Compound; Space group; System; Functional; Total magnetic moment per atom [Bohr magnetons per atom]
MnFe11Ir4; Pm-3m; +1.6% biaxial strain in the (001) plane; r²SCAN; 2.45